| Compound | Space group | Functional | Result |
|---|---|---|---|
| Zr3N4 | R-3m | LAK | unit cell volume (hexagonal axes) 265.7 Å³; number of formula units Z 3 |
| ordered Zn0.5Cd0.5O | P4/mmm, tetragonal | GGA-PBEsol | unit cell volume 45.98 Å³; number of atoms in the cell 4 |
| Cd2Mg2S3Te | P3m1, trigonal | r²SCAN | cell volume V 210.6 Å³; number of formula units Z 1 |
| B1 PbS | - | r²SCAN | unit cell volume 213.8 Å³; number of atoms in the cell 8 |
| SrRuO3 | R-3m | SevenNet-0 (machine-learned potential) | unit-cell volume (hexagonal axes, 45 atoms) 596.2 Å³ |
| PdPoTa6 | Cmcm, orthorhombic | r²SCAN | unit cell volume (32 atoms) 636.5 Å³ |
| SD-Li2NO2P | - | r²SCAN | conventional cell volume 228.2 Å³; number of formula units Z 4; volume per atom 9.510 Å³ |
| 2H-GaS | - | SevenNet-0+D3(BJ) (machine-learned potential) | conventional cell volume 169.5 Å³; number of formula units Z 4 |
| LuTe3 | Cmcm, orthorhombic | r2SCAN+D4 | cell volume 469.1 Å³; number of atoms in the cell 16 |
| Ba2H12Y5 | I4/mmm, tetragonal | r²SCAN | unit cell volume 576.8 Å³; number of atoms in the cell 38 |
| Ir2NbAl | P4/mmm | r²SCAN | unit-cell volume (Z = 1) 58.56 Å³ |
| LiCdPO4 | Pna21 | r²SCAN | unit-cell volume 324.2 Å³; number of formula units Z 4; volume per atom 11.58 Å³ |